Computed values

Within DFT (r2SCAN), Mg2Cd3Hg3Se2Te6 [P1] is found to have a cell volume V of 534.4 Å³, a number of formula units Z of 1 and a volume per atom of 33.40 Å³. Within DFT (r2SCAN), MgPd2CuGa2 [P-3m1] is found to have a cell volume V (6 atoms) of 87.24 Å³ and a volume per atom of 14.54 Å³. SrNiPdAs2 [I-4m2] was studied in DFT (r2SCAN), where its cell volume V equals 188.4 Å³ and its number of formula units Z equals 2. BeAl2SiP4 [I-42m] was studied in DFT-PBEsol, where its cell volume V equals 295.5 Å³ and its number of atoms in the cell equals 16. SnHg4SeTe4 [Imm2] was studied in HISS+SOC, where its cell volume V equals 701.3 Å³ and its number of formula units Z equals 2. Sc3InN4 [Pmmm] was studied in DFT-PBEsol, where its cell volume V equals 92.09 Å³ and its number of formula units Z equals 1. WSeCl4 [P-1] was studied in PET-OMAD-S+D3(BJ) (machine-learned potential), where its cell volume V (Z = 2) equals 282.9 Å³. Mg2Ni [I4/mcm] was studied in DFT (r2SCAN), where its cell volume V equals 201.6 Å³ and its number of formula units Z equals 4. Ba2HfSe4 [I4/mmm] was studied in SevenNet-l3i5 (machine-learned potential), where its cell volume V (14 atoms) equals 444.1 Å³. Within hybrid DFT (HSE06), Eu2Rh4AsP3 [Amm2] (remark: doubtful: the cell isn't fully relaxed) is found to have a cell volume V of 329.2 Å³, a number of atoms in the cell of 20 and a volume per atom of 16.46 Å³. Within DFT (r2SCAN), PuCo6Ni6B6 [R-3m] is found to have a cell volume V (hexagonal axes, Z = 3) of 558.6 Å³. Au5ScS4 [P-1] was studied in DFT-PBEsol, where its cell volume V equals 203.6 Å³ and its number of atoms in the cell equals 10. Within DFT (r2SCAN), CoNi3Pd4 [P4/mmm] is found to have a cell volume V (Z = 1) of 103.4 Å³. HfPt [P4/nmm] was studied in DFT (r2SCAN), where its cell volume V equals 75.62 Å³ and its number of atoms in the cell equals 4. CdZn4SeTe4 [Imm2] was studied in DFT-PBEsol, where its cell volume V equals 557.6 Å³ and its number of formula units Z equals 2. Within DFT-PBEsol, RuPtNiAl3 [P4mm] is found to have a cell volume V (Z = 1) of 78.41 Å³ and a volume per atom of 13.07 Å³. Within DFT (r2SCAN), CsTlO2 [I-42d] is found to have a cell volume V of 350.9 Å³, a number of atoms in the cell of 16 and a volume per atom of 21.93 Å³. Au3CuIn [P3m1] was studied in DFT (r2SCAN), where its cell volume V (Z = 1) equals 96.74 Å³. CaAgAsS4 [C2] was studied in PET-MAD-S 1.6 (machine-learned potential), where its cell volume V (42 atoms) equals 1100 Å³. Be2CdHgSe4 [I-4] was studied in DFT-PBEsol, where its cell volume V equals 348.1 Å³ and its number of atoms in the cell equals 16. Sr2LaVO6 [Cmc21] was studied in DFT (r2SCAN), where its cell volume V equals 656.0 Å³ and its number of formula units Z equals 4. Sr2SiGeS6 [Fm-3m] was studied in MS2, where its cell volume V equals 844.7 Å³, its number of formula units Z equals 4 and its volume per atom equals 21.12 Å³. ordered In0.5Ga0.5N [Cm] was studied in GFN1-xTB (tight binding), where its cell volume V equals 357.8 Å³ and its number of atoms in the cell equals 24. Within DFT (r2SCAN), KBa3La4V8O24 [P4/mmm] is found to have a cell volume V of 473.6 Å³, a number of atoms in the cell of 40 and a volume per atom of 11.84 Å³. Within DFT-PBE, Th3Si2 [P4/mbm] is found to have a cell volume V of 256.4 Å³ and a number of atoms in the cell of 10. NiP3 [Im-3] was studied in DFT (r2SCAN), where its cell volume V (Z = 8) equals 473.9 Å³. Ti3P4 [I-43d] was studied in DFT (r2SCAN), where its cell volume V equals 415.8 Å³, its number of formula units Z equals 4 and its volume per atom equals 14.85 Å³. LiMgPtSn [F-43m] was studied in DFT (r2SCAN), where its cell volume V equals 266.9 Å³, its number of atoms in the cell equals 16 and its volume per atom equals 16.68 Å³. TiRuCN [R3m] was studied in SevenNet-0 (machine-learned potential), where its cell volume V (hexagonal axes, Z = 3) equals 124.3 Å³. Within DFT-PBEsol, BaZnSn3 [I4mm] is found to have a cell volume V (Z = 2) of 277.3 Å³. Within optB88-vdW, Ba2Mg2PbGe [Imma] is found to have a cell volume V (Z = 4) of 758.8 Å³ and a volume per atom of 31.62 Å³. Within SG4, K2SnSTe2 [P3m1] is found to have a cell volume V (Z = 1) of 188.9 Å³.